Compound  Symmetry  Functional  Highest polar longitudinal frequency [cm-1]
triclinic bikitaite (LiAlSi2O6·H2O)  -  r²SCAN  3758
orthorhombic gadolinium fluoride sulfate  Pnma, No. 62  r2SCAN and HSE06  1283
trigonal palladium thiophosphate  P-3m1, No. 164  r2SCAN and r2SCAN+rVV10  749
monoclinic Sr2PdIrO6  C2/m, No. 12  r2SCAN and HSE06  725